crystal & symmetry & theory & result \\
\hline
Al$_2$Sr$_3$O$_6$ & I4/mmm & r²SCAN & 1D u$_{rms}$(Sr) at 298 K 0.069 Å; 1D u$_{rms}$(Al) at 298 K 0.062 Å; 1D u$_{rms}$(O) at 298 K 0.077 Å \\
α″-Fe$_8$N & - & r²SCAN & 1D u$_{rms}$(Fe) at 298 K 0.065 Å; 1D u$_{rms}$(N) at 298 K 0.067 Å \\
X2-Lu2SiO5 & C2/c & r²SCAN & 1D u$_{rms}$(Lu) at 298 K 0.067 Å; 1D u$_{rms}$(Si) at 298 K 0.062 Å; 1D u$_{rms}$(O) at 298 K 0.085 Å \\
Ru$_2$CuSr$_6$O$_{12}$ & C2/m & r²SCAN & 1D u$_{rms}$(Sr) at 298 K 0.084 Å; 1D u$_{rms}$(Cu) at 298 K 0.068 Å; 1D u$_{rms}$(Ru) at 298 K 0.060 Å; 1D u$_{rms}$(O) at 298 K 0.100 Å \\
Cs2Zn3O4 & Ibam & r²SCAN & 1D u$_{rms}$(Cs) at 298 K 0.138 Å; 1D u$_{rms}$(Zn) at 298 K 0.099 Å; 1D u$_{rms}$(O) at 298 K 0.103 Å \\
Y2CuB4O10 & P21/c & r²SCAN & 1D u$_{rms}$(Y) at 298 K 0.059 Å; 1D u$_{rms}$(Cu) at 298 K 0.067 Å; 1D u$_{rms}$(B) at 298 K 0.060 Å; 1D u$_{rms}$(O) at 298 K 0.066 Å \\
Ca2CdSb2 & Pnma & r²SCAN+rVV10 & 1D u$_{rms}$(Ca) at 298 K 0.131 Å; 1D u$_{rms}$(Cd) at 298 K 0.118 Å; 1D u$_{rms}$(Sb) at 298 K 0.108 Å \\
sodalite-type Mg$_4$P$_6$N$_{12}$S & - & r²SCAN & 1D u$_{rms}$(Mg) at 298 K 0.076 Å; 1D u$_{rms}$(P) at 298 K 0.054 Å; 1D u$_{rms}$(N) at 298 K 0.069 Å; 1D u$_{rms}$(S) at 298 K 0.081 Å \\
ScY$_2$SbO$_7$ & Imma & r²SCAN & 1D u$_{rms}$(Y) at 298 K 0.078 Å; 1D u$_{rms}$(Sc) at 298 K 0.062 Å; 1D u$_{rms}$(Sb) at 298 K 0.050 Å; 1D u$_{rms}$(O) at 298 K 0.078 Å \\
CuScS2 & C2/m & r²SCAN & 1D u$_{rms}$(Cu) at 298 K 0.110 Å; 1D u$_{rms}$(Sc) at 298 K 0.085 Å; 1D u$_{rms}$(S) at 298 K 0.082 Å \\
CsFe2F6 & Pnma & r²SCAN+U & 1D u$_{rms}$(Cs) at 298 K 0.158 Å; 1D u$_{rms}$(Fe) at 298 K 0.092 Å; 1D u$_{rms}$(F) at 298 K 0.132 Å \\
GaGdO$_3$ & Pnma & r²SCAN & 1D u$_{rms}$(Gd) at 298 K 0.066 Å; 1D u$_{rms}$(Ga) at 298 K 0.060 Å; 1D u$_{rms}$(O) at 298 K 0.073 Å \\
CaBi4Si3O13 & P63 & r²SCAN & 1D u$_{rms}$(Ca) at 298 K 0.104 Å; 1D u$_{rms}$(Bi) at 298 K 0.084 Å; 1D u$_{rms}$(Si) at 298 K 0.074 Å; 1D u$_{rms}$(O) at 298 K 0.112 Å \\
Mn$_2$Sr$_3$O$_6$ & R$\bar{3}$c & r²SCAN+U & 1D u$_{rms}$(Sr) at 298 K 0.072 Å; 1D u$_{rms}$(Mn) at 298 K 0.067 Å; 1D u$_{rms}$(O) at 298 K 0.079 Å \\
Pd$_{21}$Mn$_{11}$ & P4/mmm & r²SCAN & 1D u$_{rms}$(Mn) at 298 K 0.081 Å; 1D u$_{rms}$(Pd) at 298 K 0.077 Å \\
BaZn2Si2O7 & Cmcm & r²SCAN & 1D u$_{rms}$(Ba) at 298 K 0.106 Å; 1D u$_{rms}$(Zn) at 298 K 0.091 Å; 1D u$_{rms}$(Si) at 298 K 0.081 Å; 1D u$_{rms}$(O) at 298 K 0.106 Å \\
ordered HgSn$_{0.5}$Si$_{0.5}$P$_2$ & I$\bar{4}$ & r²SCAN & 1D u$_{rms}$(Hg) at 298 K 0.134 Å; 1D u$_{rms}$(Sn) at 298 K 0.092 Å; 1D u$_{rms}$(Si) at 298 K 0.086 Å; 1D u$_{rms}$(P) at 298 K 0.095 Å \\
BaSr3O4 & Pm-3m & r²SCAN & 1D u$_{rms}$(Ba) at 298 K 0.079 Å; 1D u$_{rms}$(Sr) at 298 K 0.086 Å; 1D u$_{rms}$(O) at 298 K 0.101 Å \\
rock-salt NbC & Fm$\bar{3}$m & r²SCAN & 1D u$_{rms}$(Nb) at 298 K 0.054 Å; 1D u$_{rms}$(C) at 298 K 0.057 Å \\
alpha-MgCl$_2$ & R$\bar{3}$m & r²SCAN+rVV10 & 1D u$_{rms}$(Mg) at 298 K 0.124 Å; 1D u$_{rms}$(Cl) at 298 K 0.120 Å \\
CrPS4 & P-1 & r²SCAN+rVV10 & 1D u$_{rms}$(Cr) at 298 K 0.114 Å; 1D u$_{rms}$(P) at 298 K 0.115 Å; 1D u$_{rms}$(S) at 298 K 0.129 Å \\
ordered Mg$_{0.5}$Hg$_{0.5}$Te & R3m & r²SCAN+rVV10 & 1D u$_{rms}$(Mg) at 298 K 0.154 Å; 1D u$_{rms}$(Hg) at 298 K 0.199 Å; 1D u$_{rms}$(Te) at 298 K 0.148 Å \\
ZnSeO$_4$ & Cmcm & r²SCAN & 1D u$_{rms}$(Zn) at 298 K 0.096 Å; 1D u$_{rms}$(Se) at 298 K 0.074 Å; 1D u$_{rms}$(O) at 298 K 0.097 Å \\
Pt$_2$Sr$_3$O$_6$ & C2/c & r²SCAN & 1D u$_{rms}$(Sr) at 298 K 0.081 Å; 1D u$_{rms}$(Pt) at 298 K 0.063 Å; 1D u$_{rms}$(O) at 298 K 0.085 Å \\
VFe$_3$Zn$_2$O$_8$ & C2/m & r²SCAN+U & 1D u$_{rms}$(Zn) at 298 K 0.074 Å; 1D u$_{rms}$(Fe) at 298 K 0.070 Å; 1D u$_{rms}$(V) at 298 K 0.063 Å; 1D u$_{rms}$(O) at 298 K 0.072 Å \\
metavariscite AlPO$_4$·2H$_2$O & - & r²SCAN & 1D u$_{rms}$(Al) at 298 K 0.071 Å; 1D u$_{rms}$(H) at 298 K 0.166 Å; 1D u$_{rms}$(P) at 298 K 0.064 Å; 1D u$_{rms}$(O) at 298 K 0.101 Å \\
RhGaMgO$_4$ & P4$_1$22 & r²SCAN & 1D u$_{rms}$(Mg) at 298 K 0.070 Å; 1D u$_{rms}$(Ga) at 298 K 0.062 Å; 1D u$_{rms}$(Rh) at 298 K 0.052 Å; 1D u$_{rms}$(O) at 298 K 0.068 Å \\
Zr$_3$ScSb$_2$ & I4mm & r²SCAN & 1D u$_{rms}$(Sc) at 298 K 0.088 Å; 1D u$_{rms}$(Zr) at 298 K 0.091 Å; 1D u$_{rms}$(Sb) at 298 K 0.078 Å \\
NaCs$_2$AsO$_4$ & P2$_1$/m & r²SCAN & 1D u$_{rms}$(Cs) at 298 K 0.138 Å; 1D u$_{rms}$(Na) at 298 K 0.123 Å; 1D u$_{rms}$(As) at 298 K 0.098 Å; 1D u$_{rms}$(O) at 298 K 0.139 Å \\
low-BaSi$_2$O$_5$ & - & r²SCAN & 1D u$_{rms}$(Ba) at 298 K 0.122 Å; 1D u$_{rms}$(Si) at 298 K 0.100 Å; 1D u$_{rms}$(O) at 298 K 0.131 Å \\
ZnCu$_2$Sr$_2$O$_2$S$_2$ & I4/mmm & r²SCAN & 1D u$_{rms}$(Sr) at 298 K 0.086 Å; 1D u$_{rms}$(Cu) at 298 K 0.146 Å; 1D u$_{rms}$(Zn) at 298 K 0.102 Å; 1D u$_{rms}$(O) at 298 K 0.091 Å; 1D u$_{rms}$(S) at 298 K 0.095 Å \\
Zn2SeS & R3m & r²SCAN & 1D u$_{rms}$(Zn) at 298 K 0.108 Å; 1D u$_{rms}$(Se) at 298 K 0.094 Å; 1D u$_{rms}$(S) at 298 K 0.093 Å \\